DFT results

F3FeK (space group I4/mcm, #140) by r2SCAN → volume of the unit cell (Z = 4) 277.0 Å³, volume per atom 13.85 Å³
AlCo4Mn3 (space group P4/mmm, #123) by r2SCAN → unit cell volume (8 atoms) 91.12 Å³